Calculated properties

Na2IrSiO6 (space group P21/c) | DFT-HSE06 | total spin moment 0.00 μB/formula unit
CrO$_6$Sr$_2$Ta (space group I4/m) | DFT-PBEsol (remark: not the ground state) | total magnetic moment 3.0 μB/formula unit
Al$_3$Li (space group P6$_3$/mmc) | DFT-r2SCAN | total spin moment 0.00 μB/formula unit
MgSc$_2$Si$_2$ (space group P4/mbm) | DFT-r2SCAN | total spin moment 0.00 μB/formula unit
Cu$_2$GdI$_5$ (space group I4/m) | r2SCAN+rVV10 | magnetic moment per formula unit 0.00 μB
Ir$_4$Ta$_3$Ti (space group P4/mmm) | DFT-PBE | net moment 0.00 μB/formula unit
ClCrSe (space group Pnma) | DFT-PBE | total magnetic moment 0.00 μB per formula unit
AlSe$_6$Zr$_2$ (space group P3m1) | r2SCAN+rVV10 | magnetic moment 0.00 μB per formula unit
Cl$_2$Cu$_3$O$_6$Se$_2$ (space group P$\bar{1}$) | DFT-r2SCAN | magnetic moment 0.00 μB/formula unit
Cl$_6$Li$_2$PuRb (space group R$\bar{3}$) | r2SCAN+U | total magnetic moment 5.0 μB/formula unit
cubic strontium difluoride (space group Fm$\bar{3}$m) | DFT-r2SCAN | M$_{tot}$ 0.00 μB per formula unit
CNTa$_2$ (space group R$\bar{3}$m) | DFT-r2SCAN | net moment 0.00 μB/formula unit
Ge$_3$Mo$_4$V (space group I4/mcm) | DFT-r2SCAN (remark: the magnetic order is undecided) | magnetic moment 0.00 μB per formula unit
As$_4$Ir$_3$La$_2$Mn (space group P$\bar{4}$m2) | DFT-PBEsol (remark: other calculations of this phase find no net moment) | magnetic moment 3.21 μB/formula unit
AlGeTc (space group Cmcm) | DFT-r2SCAN | total spin moment 0.00 μB per formula unit
Pb2HgCrO6 (space group P21/m) | DFT-r2SCAN | magnetic moment per formula unit 0.00 μB